crystal	symmetry	method	theoretical difference between the lowest direct and fundamental band gaps (E_dir − E_g) in DD-RSH-CAM [eV]
hexagonal Ga3AlSe4	P6_3mc	DD-RSH-CAM with spin-orbit coupling	0.41